Within r²SCAN, AlYMg (space group #189) is found to have a unit cell volume (Z = 3) of 213.5 Å³.
Within r2SCAN+U, Ba3VO6 (space group Cmc21) is found to have a unit cell volume of 791.2 Å³ and a number of formula units Z of 4.
Mg2IrPt2Al (space group P4mm) was studied in r²SCAN, where its unit cell volume (12 atoms) equals 177.8 Å³.
Pd₃In₂Ge (space group #166) was studied in SevenNet-0 (machine-learned potential), where its unit cell volume (hexagonal axes, 18 atoms) equals 320.0 Å³.
Within r²SCAN, PbSe₂F₁₀ (space group #115) is found to have a volume of the unit cell (Z = 1) of 205.9 Å³.
Within r2SCAN+rVV10, Bi₂InSc₆S₃ (space group #12) is found to have a unit-cell volume of 509.7 Å³, a number of atoms in the cell of 24 and a volume per atom of 21.24 Å³.
Within r2SCAN+rVV10, Zr₂Y₂O₂N₂I₃F (space group #12) is found to have a unit cell volume (Z = 4) of 1020 Å³ and a volume per atom of 21.24 Å³.
Within PET-MAD-S 1.6 (machine-learned potential), Cu₂BaPAs (space group #107) is found to have a cell volume (10 atoms) of 199.8 Å³.
AuCu3-type UPb3 (space group Pm-3m) was studied in PBEsol (remark: not the ground state), where its volume of the unit cell equals 106.4 Å³ and its number of atoms in the cell equals 4.
Tl₃Hf₂C (space group #164) was studied in r2SCAN+rVV10, where its unit cell volume (Z = 1) equals 125.6 Å³.
Within HSE06, KYSiSe2S2 (space group P21) is found to have a volume of the conventional unit cell (Z = 2) of 375.4 Å³.
Within HSE06, Sc₂MgO₄ (space group #160) is found to have a conventional cell volume (hexagonal axes) of 496.4 Å³ and a number of formula units Z of 6.
Within r²SCAN, IrMo (space group #51) is found to have a unit-cell volume of 177.7 Å³, a number of formula units Z of 6 and a volume per atom of 14.81 Å³.
Within r2SCAN+rVV10, BiNaP₂Se₆ (space group #4) is found to have a unit cell volume (Z = 2) of 505.8 Å³ and a volume per atom of 25.29 Å³.
CuBaP (space group #187) was studied in r²SCAN, where its unit cell volume equals 69.63 Å³ and its number of atoms in the cell equals 3.
Ba2CaSbBr2Cl (space group P4/mmm) was studied in r²SCAN, where its unit cell volume (7 atoms) equals 282.1 Å³.
C₁₄H₁₄I₆Sn (space group #9) was studied in PBEsol, where its volume of the unit cell (140 atoms) equals 2329 Å³ and its volume per atom equals 16.64 Å³.
Pt₃Ag₂La (space group #65) was studied in MACE-MPA-0 (machine-learned potential), where its unit cell volume equals 238.2 Å³, its number of formula units Z equals 2 and its volume per atom equals 19.85 Å³.
Within PET-MAD-S 1.6 (machine-learned potential), La₆As₂PSb₃ (space group #12) is found to have a unit cell volume (24 atoms) of 761.1 Å³.
Be2GaPTe2 (space group P3m1) was studied in r²SCAN, where its volume of the conventional unit cell equals 261.2 Å³, its number of formula units Z equals 2 and its volume per atom equals 21.77 Å³.
SrCa2BiN3 (space group Imm2) was studied in r²SCAN, where its cell volume V (Z = 4) equals 595.6 Å³.
GeSi₃O₈ (space group #5) was studied in PBE, where its unit cell volume (24 atoms) equals 368.8 Å³.
Zr₅Ge₃ (space group #193) was studied in RPBE, where its volume of the conventional unit cell (Z = 2) equals 325.8 Å³ and its volume per atom equals 20.36 Å³.
Within r²SCAN, Sc4NiAu3Pb4 (space group P63mc) is found to have a cell volume V (24 atoms) of 524.9 Å³.